First-principles data

## a-SiO₂/a-HfO₂ (oxide layer: 50% Pa + 50% Ta)
DFT (r2SCAN) results
remark: a learned potential made the glass
threshold voltage shift ΔV_th: -0.125 V
added stack thickness Δt: 3.33 Å
formation energy per cation from the crystalline oxide: 0.191 eV

## amorphous SiO2/largely crystalline HfO2 with an oxide layer of 75% Ba and 25% Ta
DFT (r2SCAN) results
remark: a learned potential made the glass
threshold voltage shift ΔV_th: -1.090 V
added stack thickness Δt: 3.189 Å
formation energy per cation from the crystalline oxide: -1.317 eV

## amorphous SiO₂/predominantly crystalline HfO₂ with an oxide layer of 75% gallium and 25% barium
DFT (r2SCAN) results
remark: a learned potential made the glass
threshold voltage shift ΔV_th: -0.390 V
added stack thickness Δt: 2.320 Å
formation energy per cation from the crystalline oxide: -0.302 eV

## amorphous SiO₂/predominantly crystalline HfO₂ with an oxide layer of 75% lutetium and 25% dysprosium
DFT (r2SCAN) results
remark: a learned potential made the glass
threshold voltage shift ΔV_th: -0.384 V
added stack thickness Δt: 2.453 Å
formation energy per cation from the crystalline oxide: 0.097 eV

## amorphous SiO₂/largely crystalline HfO₂ with an oxide layer of Tl (dose 3.6×10¹⁴ cations/cm²)
DFT (r2SCAN) results
remark: a learned potential made the glass; this method failed its lab check
threshold voltage shift ΔV_th: -0.675 V
added stack thickness Δt: 1.381 Å
formation energy per cation from the crystalline oxide: -0.894 eV

## amorphous SiO2/largely crystalline HfO2 with an oxide layer of 75% Li and 25% W
DFT (r2SCAN) results
remark: a learned potential made the glass
threshold voltage shift ΔV_th: -0.741 V
added stack thickness Δt: 1.747 Å
formation energy per cation from the crystalline oxide: -0.553 eV

## amorphous SiO₂/predominantly crystalline HfO₂ with an oxide layer of 75% titanium and 25% niobium
DFT (r2SCAN) results
remark: a learned potential made the glass
threshold voltage shift ΔV_th: -0.107 V
added stack thickness Δt: 2.703 Å
formation energy per cation from the crystalline oxide: 0.129 eV